At the GW (G₀W₀@r2SCAN) level, Mo2Se3S (P-6m2) shows a computed energy band gap of 0.8 eV.
At the r2SCAN+U level, FeTiSbO6 (P42nm) shows an energy separation to the next valence band of the same spin of 0.29 eV.
At the r2SCAN meta-GGA level, Na2Ni2USe4 (P-1) shows a magnetic moment of 0.0 μ_B/atom.
According to r2SCAN meta-GGA, Y2Ir5SnSi2 (P4/mbm) has an yttrium 4d density of states at the Fermi energy per eV per yttrium atom of 0.26, an iridium 5d density of states at the Fermi energy per eV per iridium atom of 0.21, a tin 5s density of states at the Fermi energy per eV per tin atom of 0.062, a tin 5p density of states at the Fermi energy per eV per tin atom of 0.14 and a silicon 3p density of states at the Fermi energy per eV per silicon atom of 0.12.